[r2SCAN+rVV10] C20H24Cd2Cl4N2O4 (P-1, triclinic): mean Bader atomic volume of nitrogen = 10.5 Å^3, mean Bader atomic volume of hydrogen = 5.9 Å^3, mean Bader atomic volume of cadmium = 15.1 Å^3, mean Bader atomic volume of carbon = 10.0 Å^3, mean Bader atomic volume of oxygen = 16.1 Å^3, mean Bader atomic volume of chlorine = 31.4 Å^3
[r2SCAN meta-GGA] KMgP (P4/nmm, tetragonal): mean Bader atomic volume of potassium = 23.0 Å^3, mean Bader atomic volume of magnesium = 6.6 Å^3, mean Bader atomic volume of phosphorus = 45.3 Å^3
[r2SCAN meta-GGA] Ca6Sn2Ge (P-62m): mean Bader atomic volume of calcium = 17.1 Å^3, mean Bader atomic volume of tin = 60.2 Å^3, mean Bader atomic volume of germanium = 54.3 Å^3
[r2SCAN meta-GGA] Au3K7O2 (I4/mmm, tetragonal): mean Bader atomic volume of potassium = 22.5 Å^3, mean Bader atomic volume of gold = 54.3 Å^3, mean Bader atomic volume of oxygen = 20.9 Å^3
[r2SCAN meta-GGA] Zr2O (P312): mean Bader atomic volume of zirconium = 18.9 Å^3, mean Bader atomic volume of oxygen = 10.4 Å^3
[r2SCAN meta-GGA] Hf2MnS6Tl2 (C2/m, monoclinic): mean Bader atomic volume of thallium = 30.3 Å^3, mean Bader atomic volume of manganese = 11.6 Å^3, mean Bader atomic volume of hafnium = 12.2 Å^3, mean Bader atomic volume of sulfur = 28.0 Å^3
[r2SCAN meta-GGA] BaGaMg2Si (I4mm, tetragonal): mean Bader atomic volume of barium = 27.9 Å^3, mean Bader atomic volume of magnesium = 8.6 Å^3, mean Bader atomic volume of gallium = 38.8 Å^3, mean Bader atomic volume of silicon = 40.1 Å^3
[r2SCAN meta-GGA] Mg8ScY2 (C2/m, monoclinic): mean Bader atomic volume of yttrium = 24.1 Å^3, mean Bader atomic volume of scandium = 20.3 Å^3, mean Bader atomic volume of magnesium = 25.1 Å^3